{"compound": "MgZnBi", "space_group": "P-3m1", "method": "r2SCAN+rVV10", "volume of the conventional unit cell [Å³]": 164.2, "number of formula units Z": 2}
{"compound": "ScTiIn", "space_group": "Cmcm", "method": "HSE06", "volume of the conventional unit cell [Å³]": 251.9, "number of atoms in the cell": 12}
{"compound": "LaRhGe3", "space_group": "I4mm", "method": "PBE", "volume of the conventional unit cell (Z = 2) [Å³]": 202.1}
{"compound": "Y2Au3Al5", "space_group": "Cmc21", "method": "r²SCAN", "volume of the conventional unit cell (40 atoms) [Å³]": 756.8, "volume per atom [Å³]": 18.92}